Computed values

PBEsol+DMFT predicts that Fe2 Ni1 W1 (P4/mmm) has a γ of 22.256 mJ/(mol K²). PBEsol+DMFT gives Ru5 Si4 Ta1 (P4/mmm) (biaxial ε$_{∥}$ = -1.5%, (110) plane) a γ of 8.53 mJ/(mol K²).